First-principles data

At the PET-OMat-S (machine-learned potential) level, CoPd2Ge8 (space group P-1) shows a unit-cell volume of 201.1 Å³ and a number of formula units Z of 1.